According to vdW-DF-cx, monoclinic NdRuBr [No. 12] (remark: 4f moments left out) has a total magnetic moment of 0.00 μB per formula unit.